DFT results

Within r²SCAN, the (100) face of orthorhombic CoO2 (Pnnm, no. 58) is found to have a work function φ of 7.31 eV.
triclinic Fe3V2P6O24Te (P1, no. 1) was studied in r2SCAN+U, where its magnetic moment equals 0.00 Bohr magnetons per atom.
As measured, unstrained HgTe (F-43m) has a band gap of 0.0 eV (300 K). zinc blende HgTe ((001) biaxial strain, ε = -2.4%) was studied in LAK, where its theoretical energy gap equals 0.00 eV.
tetragonal SrTb2Fe2O7 (P4_2/mnm, no. 136) was studied in r2SCAN+U (remark: 4f levels left out; 4f moments left out), where its band-gap shift per unit pressure equals -1.1 meV/GPa, its theoretical dE_g/d ln V equals 0.19 eV, its theoretical dE_g^dir/d ln V equals 0.07 eV, its logarithmic volume derivative of the magnetic moment equals 0.10 and its bulk modulus equals 166 GPa.